## hexagonal Sn<sub>6</sub>Mn<sub>6</sub>Mg (space group P6/mmm, no. 191)
DFT-r2SCAN results
quadrupole coupling size (Mn): 37.5 MHz
highest NQR line (Mn): 10.5 MHz

## rhombohedral IrNiCo<sub>2</sub>Sc<sub>4</sub> (space group R-3m, no. 166)
DFT-r2SCAN results
quadrupole coupling size (Ni): 0.209 MHz
highest NQR line (Ni): 0.104 MHz

## hexagonal SnSc<sub>4</sub>C<sub>2</sub>S (space group P-6m2, no. 187)
DFT-r2SCAN results
quadrupole coupling size (S): 3.86 MHz
highest NQR line (S): 1.93 MHz

## rhombohedral TiCr<sub>2</sub>ZnO<sub>6</sub> (space group R3, no. 146)
r²SCAN+U results
quadrupole coupling size (Ti): 21.2 MHz
highest NQR line (Ti): 4.55 MHz

## hexagonal Au<sub>6</sub>LaSr<sub>2</sub> (space group P6/mmm, no. 191)
DFT-r2SCAN results
quadrupole coupling size (La): 8.54 MHz
highest NQR line (La): 1.83 MHz

## rhombohedral Ni<sub>4</sub>BaSb<sub>2</sub> (space group R-3m, no. 166)
DFT-r2SCAN results
quadrupole coupling size (Sb): 126 MHz
highest NQR line (Sb): 37.7 MHz

## tetragonal GaIr<sub>2</sub>BaP (space group I4mm, no. 107)
DFT-r2SCAN results
quadrupole coupling size (Ga): 9.41 MHz
highest NQR line (Ga): 4.71 MHz
field gradient Vzz (P): -0.68 ×10²¹ V/m²
field gradient's asymmetry (P): 0.00

## tetragonal RuMoNb (space group P4/nmm, no. 129)
DFT-r2SCAN results
quadrupole coupling size (Mo): 1.56 MHz
highest NQR line (Mo): 0.469 MHz
field gradient Vzz (Ru): -1.14 ×10²¹ V/m²
field gradient's asymmetry (Ru): 0.00
quadrupole coupling size (Ru): 12.7 MHz
highest NQR line (Ru): 3.80 MHz

## tetragonal ordered SrGa<sub>3.5</sub>Al<sub>0.5</sub> (space group P-4m2, no. 115)
DFT-r2SCAN results
quadrupole coupling size (Al): 7.26 MHz
highest NQR line (Al): 2.18 MHz

## monoclinic VMgCsBr<sub>6</sub> (space group C2, no. 5)
r²SCAN+U+rVV10 results
quadrupole coupling size (Mg): 0.664 MHz
highest NQR line (Mg): 0.189 MHz
field gradient Vzz (V): 6.73 ×10²¹ V/m²
field gradient's asymmetry (V): 0.68
quadrupole coupling size (V): 8.46 MHz
highest NQR line (V): 1.72 MHz

## Ba2H3Br (space group P-3m1)
DFT-r2SCAN results
quadrupole coupling size (Br): 5.92 MHz
highest NQR line (Br): 2.96 MHz

## hexagonal Sn<sub>5</sub>PdCa<sub>3</sub> (space group P-62m, no. 189)
DFT-r2SCAN results
quadrupole coupling size (Pd): 10.1 MHz
highest NQR line (Pd): 3.03 MHz